DFT results

monoclinic HfTi4Os in C2/m by r²SCAN → plasma frequency 2.57 eV, rms Fermi velocity 2.39 ×10⁵ m/s, resistivity times mean free path 20.2 ×10⁻¹⁶ Ω m², lowest plasma frequency 2.40 eV, highest plasma frequency 2.74 eV, resistivity times mean free path along best axis 17.8 ×10⁻¹⁶ Ω m²
Ni4Pt7 in P-1 by r²SCAN → magnetisation 0.48 T, spin polarisation at Fermi level -53 %
orthorhombic Ba2Ta2O7 in Imma, electrons in the conduction band by r²SCAN + SOC → Seebeck coefficient at 600 K (doping 1e+18 per cm³) -563 μV/K, Seebeck coefficient at 600 K (doping 1e+19 per cm³) -367 μV/K, Seebeck coefficient at 600 K (doping 1e+20 per cm³) -190 μV/K, Seebeck coefficient at 600 K (doping 1e+21 per cm³) -76 μV/K
trigonal AgZnGa(11-20) surface in P3m1, 5.8 Å film by PBEsol (remark: doubtful) → density of states within about 0.2 eV of the Fermi level 0.361 states/eV per atom